Computed values

Al₁₇Zn₁₂ [I4̄3m, No. 217] by r²SCAN => mean Bader effective charge Q_B of Zn -0.65 e, mean Bader effective charge Q_B of Al 0.46 e